At the r2SCAN level, lanthanum orthoantimonate (P21/c) shows an electron effective mass at 6° from the c axis of 0.52 m0, an electron effective mass along the b axis of 0.54 m0 and a me* (6° from a*) of 0.65 m0. At the r²SCAN+rVV10 level, Tl2ThSnS4 (P2/m) shows an electron m* at 10° relative to [10−1] of 1.3 m0 and a me* perpendicular to that axis of 0.26 m0. According to r2SCAN, PbPaF7 (P21/m) has an electron m* at 3° relative to [101] of 22 m0. At the r²SCAN+rVV10 level, Rb2TlBr5 (I4mm) shows an electron effective mass in the ab plane of 0.37 m0 and an electron effective mass along the c axis of 0.67 m0. At the r²SCAN+rVV10 level, Li2CdSnBr6 (R3) shows an electron effective mass in the ab plane of 1.2 m0 and an electron effective mass along the c axis of 0.97 m0. At the r²SCAN+U level, Sm2Mo2O7 (I41/a) shows an electron effective mass in the ab plane of 1.5 m0 and an electron effective mass along the c axis of 2.4 m0. According to r2SCAN, Na3IO4 (Pmn21) has an electron effective mass along the c axis of 0.55 m0 and an electron effective mass along the b axis of 0.56 m0. According to r²SCAN+rVV10, RuOBr2 (Immm) has a me* along a of 0.19 m0, an electron effective mass along the b axis of 3.3 m0 and an electron effective mass along the c axis of 18 m0. At the r2SCAN level, Li2GeMoN4 (I-4) shows an electron effective mass in the ab plane of 0.73 m0 and an electron effective mass along the c axis of 0.54 m0. According to r2SCAN, Li3SrP2 (C2/m) has an electron effective mass along the c axis of 0.30 m0, an electron effective mass along the b axis of 0.71 m0 and an effective mass of electrons normal to the (100) plane of 32 m0. At the r²SCAN+U level, CaNiF5 (P21/c) shows an electron effective mass along the b axis of 4.8 m0 and a me* along a of 26 m0.